Simulation summary

r2SCAN+rVV10 run on CsMnAs in P4/nmm, at 300 K finished: median free path (heat carriers) = 21 nm, median speed (heat carriers) = 1.5 km/s, median lifetime (heat carriers) = 13 ps
MS2 run on rhombohedral In2NAs in #160, lattice parameters set to In2NSb values (remark: doubtful) finished: mean Fermi velocity = 3.333 10⁵ m/s
r2SCAN run on tetragonal TiNi5Ga2 in #139 finished: nearest neighbours (Ni–Ga) = 2.48 Å, nearest neighbours (Ni–Ni) = 2.53 Å, nearest neighbours (Ti–Ni) = 2.53 Å
r2SCAN+U run on monoclinic BiCo3O8 in #12 finished: distance to the next valence band of its spin = 0.00 eV
r2SCAN run on NbNi3 in Pm-3m finished: lowest optical phonon at the zone centre (negative if imaginary) = 163.6 cm⁻¹
r2SCAN run on triclinic RuW2Se4 in #2 finished: gap slope with pressure = -13.6 meV/GPa, calculated gap slope with log volume = 0.68 eV, calculated least direct gap slope with log volume = 1.22 eV, hydrostatic bulk modulus = 49.8 GPa
HSE06 run on Cd3Hg2SeTe4 in R3m, -1.6% biaxial strain in the (10-10) plane finished: volume = 33.5 Å³/atom
HSE06 run on a-Si–N (42.9 at.% Si and 57.1 at.% N), Zr replacing Si (remark: this method failed its lab check in oxides; a learned potential made the glass) finished: standard deviation over sites of the transition level above valence band (0/-1) = 0.37 eV
r2SCAN run on tetragonal Fe5Co4 in #139 finished: calculated band gap = 0.00 eV
PBEsol run on orthorhombic ordered MnSe0.5Te0.5 in #59, lattice parameters set to Cd2SeTe values finished: reflectance at 589 nm = 37.92 %, refractive index at 589 nm = 3.936, extinction coefficient at 589 nm = 0.999, refractive index at 193 nm = 1.351, extinction coefficient at 193 nm = 1.732
r2SCAN run on L12 ScIn3 finished: superconducting gap = 0.23 meV, gap spread = 17 %, London penetration depth = 39 nm, coherence length = 460 nm, Sommerfeld coefficient with phonon enhancement = 8.1 mJ/(K² mol of formula units), states of both spins at Fermi level = 0.55 per eV per atom
PBEsol run on Rb3K2LiAs2 in R-3m finished: electron effective mass = 0.13 m_e
HSE06 with spin–orbit coupling run on tetragonal BeZnGe2As4 in #121, n-type conduction finished: Seebeck coefficient at 600 K (doping 1e+18 per cm³) = -346 μV/K, Seebeck coefficient at 600 K (doping 1e+19 per cm³) = -204 μV/K, Seebeck coefficient at 600 K (doping 1e+20 per cm³) = -78 μV/K
r2SCAN+rVV10 run on tetragonal Y4Bi3Te in #139 (remark: metallic, and in good metals electrons carry most of the heat) finished: bulk over shear modulus = 1.63, longitudinal sound speed = 3.89 km/s, transverse sound speed = 2.26 km/s, mean sound speed = 2.51 km/s, Debye temperature = 239 K, minimum lattice thermal conductivity = 0.48 W/(m K)
r2SCAN+rVV10 with HSE06 band edges run on AuAlSe2 in Ibam, Si on Al's site finished: emission width at 300 K (hole capture at charge 0) = 0.41 eV
r2SCAN run on monoclinic BaNiHfS3 in #11 finished: resistivity times mean free path along worst axis = 283 ×10⁻¹⁶ Ω m², spin polarisation of current = 11 %
r2SCAN with HSE06 band edges run on sanmartinite (ZnWO4), N replacing O, 4g site at (0.24, 0.12, 0.6), under growth conditions most favorable to the defect (remark: further charges may be stable) finished: formation energy with Fermi level at valence band top (charge +3) = -1.78 eV, formation energy with Fermi level at valence band top (charge +2) = -0.67 eV, formation energy with Fermi level at valence band top (charge +1) = 1.08 eV, formation energy with Fermi level at valence band top (charge 0) = 2.73 eV, formation energy with Fermi level at valence band top (charge -1) = 4.43 eV
r2SCAN+U run on monoclinic Sr6NiRu2O12 in #12 finished: rms displacement along one axis at 298 K (Sr) = 0.081 Å, rms displacement along one axis at 298 K (Ni) = 0.063 Å, rms displacement along one axis at 298 K (Ru) = 0.055 Å, rms displacement along one axis at 298 K (O) = 0.091 Å
r2SCAN run on orthorhombic YGe2 in #63, (111)-oriented surface, outermost layer a half-occupied layer of Ge, subsurface Ge finished: surface energy = 0.71 J/m2
r2SCAN+U run on monoclinic GdY3Fe4O12 in #6 finished: energy above hull = 1 meV/atom, density = 6.14 g/cm³
PBEsol run on B4N3P in Pm finished: lowest optical phonon at the zone centre (negative if imaginary) = 257.0 cm⁻¹, mean electronic relative permittivity = 6.841, long-wavelength refractive index (mean over directions) = 2.616
HSE06 with spin–orbit coupling run on tetragonal Ba2ZrTiN4 in #99 finished: undoped Seebeck coefficient (a, 900 K) = -450 μV/K
SevenNet-0 (machine-learned potential) run on hexagonal YAuP in #187 finished: volume = 20.5 Å³/atom
r2SCAN run on cubic Th3P4-type Ti3N4 finished: formation energy = -1.48 eV/atom